Computed values

Pd6GaSn (P4/mmm) by r2SCAN => interband ε$_{2}$ at 0.5 eV 27, interband ε$_{2}$ at 0.75 eV 24, interband ε$_{2}$ at 1 eV 23, interband ε$_{2}$ at 1.25 eV 34, interband ε$_{2}$ at 1.5 eV 44, interband ε$_{2}$ at 2 eV 36
Ta$_{23.3}$La$_{5.9}$Zn$_{1.9}$O$_{68.9}$ glass by r²SCAN+rVV10 (remark: a learned potential made the glass; this method failed its lab check; its conductivities tend to be low) => Allen-Feldman thermal conductivity at 100 K 0.353 W/(m·K), Allen-Feldman thermal conductivity at 150 K 0.467 W/(m·K), Allen-Feldman thermal conductivity at 200 K 0.551 W/(m·K), Allen-Feldman thermal conductivity at 250 K 0.612 W/(m·K), Allen-Feldman thermal conductivity at 400 K 0.717 W/(m·K), Allen-Feldman thermal conductivity at 500 K 0.751 W/(m·K)
hexagonal Zr$_{4}$GeC$_{3}$ (No. 194), (10$\bar{1}$0) surface plane by r2SCAN => work function Φ 3.54 eV
monoclinic cerium carbodiimide (No. 12) by r2SCAN => d$_{NN}$(C–N) 1.21 Å, d$_{NN}$(Ce–N) 2.47 Å
rhombohedral Y$_{3}$Ca$_{5}$S$_{8}$ (No. 166) by r2SCAN => reflectance dip wavelength 570 nm, reflectance at the dip 3 %
orthorhombic BiTaTi$_{6}$ (No. 38) by r2SCAN => V$_{zz}$ at the Ta nucleus -12.3 ×10²¹ V/m², tantalum electric field gradient (EFG) asymmetry parameter 0.13, Ta quadrupolar coupling constant C$_{Q}$ (absolute value) 944 MHz, position of the highest-frequency peak in the tantalum NQR spectrum 202 MHz, V$_{zz}$ at the Bi nucleus -7.93 ×10²¹ V/m², bismuth electric field gradient (EFG) asymmetry parameter 0.87
monoclinic TiInCuS$_{3}$ (No. 11) by r2SCAN => stiffness coefficient c$_{46}$ 7.5 GPa
tetragonal ZnRu$_{3}$Hf$_{4}$ (No. 123), under 8 GPa by r2SCAN => ΔV/V -4.004 %
CaYGaGe (Amm2) by r2SCAN => ρλ along the worst axis 35.6 ×10⁻¹⁶ Ω m², spin polarization of the current 11 %
Li2CaGeO4 (I-42m), O vacancy by r²SCAN with HSE06 band edges (remark: further charges may be stable) => double donor level (2+/+) above E$_{v}$ 2.14 eV, double donor level (2+/+) below E$_{c}$ 4.03 eV, donor level (+/0) above E$_{v}$ 2.50 eV, donor level (+/0) below E$_{c}$ 3.68 eV
orthorhombic InCa$_{3}$P$_{3}$ (No. 62), indium-site magnesium by HSE06 => acceptor level (0/-) above E$_{v}$ 0.02 eV, acceptor level (0/-) below E$_{c}$ 1.66 eV
monoclinic Pd$_{2}$CoTe$_{6}$ (No. 12) by r²SCAN+rVV10 => reflectivity at 450 nm 63 %, reflectivity at 550 nm 65 %, reflectivity at 633 nm 66 %, reflectivity at 650 nm 66 %
tetragonal AlSc$_{2}$Si$_{2}$ (No. 127) by r2SCAN => shear elastic modulus 80 GPa, elastic modulus 193 GPa
GdNi7O12 (Im-3), 155Gd Mössbauer spectrum by r2SCAN => Gd IS (vs. SmPd$_{3}$ source) 0.65 mm/s, nuclear quadrupole coupling constant of gadolinium 0.00 mm/s
W3Se2Te4 (P3m1), +1.6% uniaxial strain along [1-100], other dimensions held by r²SCAN+rVV10 => theoretical smallest valence-to-conduction band gap at the same k-point 0.340 eV
monoclinic zinc succinate (No. 15) by r²SCAN+rVV10 => density ρ 2.47 g/cm3, energy relative to competing phases 113 meV atom⁻¹, cohesive energy (E$_{coh}$) 4.92 eV per atom
La3Co (Cmcm) by r2SCAN => net magnetization 0.11 μB/atom
orthorhombic Pt$_{6}$Fe$_{5}$Cr (No. 65) by r2SCAN => average volume of chromium atoms by Bader partitioning 9.8 Å³, average volume of iron atoms by Bader partitioning 10.2 Å³, average volume of platinum atoms by Bader partitioning 17.9 Å³
rhombohedral NaScTe$_{2}$ (No. 160) by PBEsol => lowest ω$_{opt}$(Γ) (< 0 if imaginary) 70.69 cm⁻¹
orthorhombic AlCu$_{4}$Ce (No. 65) by r2SCAN => mean net atomic charge of Ce from Bader analysis 1.43 e, mean net atomic charge of Cu from Bader analysis -0.64 e, mean net atomic charge of Al from Bader analysis 1.12 e
orthorhombic RhPrGe (No. 62) by r2SCAN => average volume per atom 20.3 Å³ per atom
hexagonal YTeH (No. 194) by WC => lowest ω$_{opt}$(Γ) (< 0 if imaginary) 95.67 cm⁻¹
orthorhombic Ni$_{8}$Fe$_{3}$ (No. 65) by r2SCAN => net magnetization 1.37 μB/atom
rhombohedral TaFeCdCaO$_{6}$ (No. 146) by r²SCAN+U => enthalpy of formation -2.55 eV per atom